DFT results

At the HSE06 level, Sb substituting for Cu in Pt2CuAl (P4/mmm) (1 in 8) (remark: doubtful: it includes the strain energy of another functional's geometry) shows a substitution energy E_sub of 1.14 eV.
According to r2SCAN, Ti substituting for Si in beta-Y2Si2O7 (C2/m) (1 in 6) has a substitution energy E_sub of -0.37 eV.
At the PBEsol level, a Sb dopant on a Se site (next to 3 Cu and 1 Ge) in orthorhombic Cu2GeSe3 (1 in 15) (remark: doubtful: it relaxed to a cell whose proportions differ from the given one's by over 8%) shows a substitution energy E_sub of 1.21 eV.
According to r2SCAN, a Pb dopant on a Hf site (next to 2 C and 4 N) in CHf3N2 (P4/mmm) (1 in 24) (remark: doubtful) has a substitution energy E_sub of 7.78 eV.
At the HSE06 level, an In dopant on an Al site (next to 8 Al and 4 Cu) in Al7Cu (Cm) (1 in 42) shows a substitution energy E_sub of 0.59 eV.
According to PET-OMAD-S (machine-learned potential), Sc substituting for Ti in B11 TiAg (P4/nmm) (1 in 16) has a substitution energy E_sub of 0.08 eV.
At the r2SCAN level, Co substituting for Rh in Ca2Rh3Pt (R-3m) (1 in 12) shows a substitution energy E_sub of 0.47 eV.
At the PET-MAD-S 1.6+D3(BJ) (machine-learned potential) level, a Hg dopant on a Cd site in BaCaCdSb2 (Cmc21) (1 in 6) shows a substitution energy E_sub of 0.44 eV.
According to HSE06, a Si dopant on a Ga site in Ga2Sc5Te (Fmmm) (1 in 8) has a substitution energy E_sub of -0.47 eV.
At the vdW-DF-C09 level, an As dopant on a Si site (6-fold site) in Ir6ScSi4 (P-6m2) (1 in 12) (remark: doubtful: it includes the strain energy of another functional's geometry) shows a substitution energy E_sub of 1.48 eV.
According to HSE06+D3(BJ), a P dopant on a Se site (site 3 of 7) in Pt2SSe7Zr2 (P3m1) (1 in 21) has a substitution energy E_sub of 1.86 eV.
At the r2SCAN level, Sn substituting for As in Cs3As (P63cm) (1 in 6) shows a substitution energy E_sub of 1.57 eV.
According to LDA, a Zn dopant on an Al site in AlNi2Ti (P63/mmc) (1 in 8) (remark: doubtful: it includes the strain energy of another functional's geometry) has a substitution energy E_sub of 1.00 eV.
According to r2SCAN, a Sb dopant on a S site (site 5 of 5) in B2S5Sr2 (P1) (1 in 20) has a substitution energy E_sub of 3.52 eV.
At the PET-OMat-S (machine-learned potential) level, an I dopant on a Te site (site 2 of 3) in Cd2SeTe3Zn2 (P3m1) (1 in 12) shows a substitution energy E_sub of 0.18 eV.
According to r2SCAN, Cd substituting for Zn in Nb4ZnSnC2 (P-6m2) (1 in 4) has a substitution energy E_sub of 0.22 eV.
According to r2SCAN, Cd substituting for Ag (site 2 of 2) in Ag2CuPTe4 (I-4) (1 in 8) has a substitution energy E_sub of -0.34 eV.
At the HSE06+D3(BJ) level, B substituting for Ga in β-GaSe (P63/mmc) (1 in 16) (remark: doubtful: it includes the strain energy of another functional's geometry) shows a substitution energy E_sub of 1.80 eV.
According to HSE06, Mo substituting for La in T′-La2CuO4 (I4/mmm) (1 in 10) (remark: doubtful) has a substitution energy E_sub of 3.79 eV.
According to PET-OMat-S (machine-learned potential), an Ag dopant on a Fe site (site 3 of 4) in CoFe9Pt2 (P4/mmm) (1 in 18) has a substitution energy E_sub of 0.90 eV.
According to r2SCAN, Mn substituting for Mg (10-fold site) in Mg4AuSn (R-3m) (1 in 16) has a substitution energy E_sub of 0.64 eV.
According to MACE-MPA-0 (machine-learned potential), a Sr dopant on a Pa site in P2Pa (P4/nmm) (1 in 8) has a substitution energy E_sub of 1.74 eV.
According to PBEsol, a Mo dopant on a Ti site in Cu4Ti (I4/m) (1 in 6) (remark: doubtful: it relaxed to a cell whose proportions differ from the given one's by over 8%) has a substitution energy E_sub of 2.10 eV.
At the BEEF-vdW level, an In dopant on a Tl site (site 1 of 2) in CsI4RbTl2 (P2/m) (1 in 8) (remark: doubtful: it includes the strain energy of another functional's geometry) shows a substitution energy E_sub of 0.38 eV.